Computed values

At the DFT-r2SCAN level, a neutral Hf vacancy defect in HfO2 (space group No. 29) (Hf-rich) shows a ΔM_net of 0.0 μ_B.